Calculated properties

Au2B in P63/mmc was studied in r2SCAN+SOC, where its cell volume V equals 86.19 Å³ and its number of formula units Z equals 2.
Within PBEsol, Pt<sub>4</sub>CuAl<sub>3</sub> in P2/m, monoclinic is found to have a unit cell volume (Z = 1) of 111.9 Å³.
Within PBEsol, BaNb<sub>2</sub>O<sub>6</sub> in Pbam, orthorhombic is found to have a conventional cell volume (18 atoms) of 246.0 Å³.
MgCu2Zn4 in I4/mmm was studied in PET-OMAD-S (machine-learned potential), where its unit cell volume equals 196.5 Å³, its number of atoms in the cell equals 14 and its volume per atom equals 14.03 Å³.